Computed values

Within DFT (PBEsol), Ca2AsBr (P3m1) is found to have a unit cell volume (Z = 1) of 123.2 Å³ and a volume per atom of 30.79 Å³.